Computed values

Calculations on AgSnF6 in P-1 (+3% biaxial strain in the (001) plane, other dimensions held) with OFR2 yield an electronic DOS in a window of about ±0.2 eV centered on the Fermi energy of 0.599 states/eV per atom.
With r2SCAN meta-GGA, we obtain for HfZn5 in P-62m a D(E_F) of 0.32 per eV per atom.